We ran DFT-r2SCAN on intermetallic TmCoIn₅ in P4/mmm, No. 123 and found that its mean on site force constant (Tm) is 104 N/m, its mean on site force constant (Co) is 106 N/m and its mean on site force constant (In) is 93 N/m.
We ran DFT-r2SCAN on the magnesium zirconium oxide MgZr₂O₅ in Cmcm, No. 63 and found that its mean on site force constant (Mg) is 141 N/m, its mean on site force constant (Zr) is 401 N/m and its mean on site force constant (O) is 209 N/m.
When Ba₅Se₄S in Immm, No. 71 is calculated with r²SCAN+rVV10, the mean on site force constant (Ba) is 69 N/m, the mean on site force constant (Se) is 61 N/m and the mean on site force constant (S) is 53 N/m.
When Tutton salt Tl₂Ni(SO₄)₂·6H₂O is calculated with r²SCAN+U, the mean on site force constant (Tl) is 29 N/m, the mean on site force constant (Ni) is 230 N/m, the mean on site force constant (H) is 259 N/m, the mean on site force constant (S) is 1189 N/m and the mean on site force constant (O) is 437 N/m.
We ran r²SCAN+rVV10 on MgBe2Te3 in Cc and found that its mean on site force constant (Mg) is 93 N/m, its mean on site force constant (Be) is 93 N/m and its mean on site force constant (Te) is 125 N/m.
We ran DFT-r2SCAN on BaPd(PO₄)₂ in C2/m, No. 12 and found that its mean on site force constant (Ba) is 81 N/m, its mean on site force constant (Pd) is 625 N/m, its mean on site force constant (P) is 929 N/m and its mean on site force constant (O) is 338 N/m.
We ran DFT-r2SCAN on the niobium selenide Nb₃Se₄ in P6₃/m, No. 176 and found that its mean on site force constant (Nb) is 208 N/m and its mean on site force constant (Se) is 160 N/m.
We ran DFT-r2SCAN on Ga(SO4)F in C2/c and found that its mean on site force constant (Ga) is 303 N/m, its mean on site force constant (S) is 1271 N/m, its mean on site force constant (O) is 396 N/m and its mean on site force constant (F) is 148 N/m.
When post-perovskite NaCoF₃ is calculated with r²SCAN+U, the mean on site force constant (Na) is 52 N/m, the mean on site force constant (Co) is 216 N/m and the mean on site force constant (F) is 99 N/m.
We ran DFT-r2SCAN on CuZn(SO₄)₂ in P2₁/c, No. 14 and found that its mean on site force constant (Cu) is 199 N/m, its mean on site force constant (Zn) is 134 N/m, its mean on site force constant (S) is 1210 N/m and its mean on site force constant (O) is 370 N/m.
We ran DFT-r2SCAN on alpha-La₂W₂O₉ and found that its mean on site force constant (La) is 159 N/m, its mean on site force constant (W) is 808 N/m and its mean on site force constant (O) is 238 N/m.
When LuBi2O4Br in P4/mmm is calculated with DFT-r2SCAN, the mean on site force constant (Lu) is 174 N/m, the mean on site force constant (Bi) is 223 N/m, the mean on site force constant (O) is 159 N/m and the mean on site force constant (Br) is 37 N/m.
When AgGe₂As₃ in Cc, No. 9 is calculated with DFT-r2SCAN, the mean on site force constant (Ag) is 80 N/m, the mean on site force constant (Ge) is 159 N/m and the mean on site force constant (As) is 150 N/m.
When Mg2V2O7 in C2/c is calculated with DFT-r2SCAN, the mean on site force constant (Mg) is 171 N/m, the mean on site force constant (V) is 806 N/m and the mean on site force constant (O) is 265 N/m.
When the copper indium gallium telluride Cu₂InGaTe₄ in I-42m, No. 121 is calculated with r²SCAN+rVV10, the mean on site force constant (Cu) is 69 N/m, the mean on site force constant (In) is 114 N/m, the mean on site force constant (Ga) is 122 N/m and the mean on site force constant (Te) is 128 N/m.
We ran DFT-r2SCAN on the cesium iridium oxide Cs₄IrO₄ in C2/m, No. 12 and found that its mean on site force constant (Cs) is 42 N/m, its mean on site force constant (Ir) is 480 N/m and its mean on site force constant (O) is 150 N/m.
We ran r²SCAN+rVV10 on Sn3Se2S2 in C2/m and found that its mean on site force constant (Sn) is 92 N/m, its mean on site force constant (Se) is 74 N/m and its mean on site force constant (S) is 98 N/m.
When CaCu5-type LaCu5 in P6/mmm is calculated with DFT-r2SCAN, the mean on site force constant (La) is 90 N/m and the mean on site force constant (Cu) is 88 N/m.
When perovskite thulium cobaltite is calculated with r²SCAN+U, the mean on site force constant (Tm) is 255 N/m, the mean on site force constant (Co) is 444 N/m and the mean on site force constant (O) is 239 N/m.
When Ba₄MnSb₃O₁₂ in Im-3m, No. 229 is calculated with r²SCAN+U, the mean on site force constant (Ba) is 99 N/m, the mean on site force constant (Mn) is 127 N/m, the mean on site force constant (Sb) is 432 N/m and the mean on site force constant (O) is 120 N/m.
We ran r²SCAN+U on the calcium molybdenum oxide Ca₂Mo₃O₈ in P6₃mc, No. 186 and found that its mean on site force constant (Ca) is 147 N/m, its mean on site force constant (Mo) is 405 N/m and its mean on site force constant (O) is 200 N/m.
When CuHg2AlS4 in I-4 is calculated with DFT-r2SCAN, the mean on site force constant (Cu) is 60 N/m, the mean on site force constant (Hg) is 66 N/m, the mean on site force constant (Al) is 191 N/m and the mean on site force constant (S) is 139 N/m.
When the strontium palladium tin oxide Sr₂PdSn₂O₈ in C2/m, No. 12 is calculated with DFT-r2SCAN, the mean on site force constant (Sr) is 123 N/m, the mean on site force constant (Pd) is 638 N/m, the mean on site force constant (Sn) is 413 N/m and the mean on site force constant (O) is 203 N/m.
When sodium hexafluorovanadate(III) (Na₃VF₆) in P2₁/c, No. 14 is calculated with r²SCAN+U, the mean on site force constant (Na) is 58 N/m, the mean on site force constant (V) is 432 N/m and the mean on site force constant (F) is 104 N/m.